Calculated properties

formula; symmetry; functional; net moment per formula unit [μB]
AgNi2Cl7; P2/c, no. 13; DFT-r2SCAN; 2.0
Ca3Hf2Ge2Mo3O20; C2/c, no. 15; DFT-HSE06; 0.00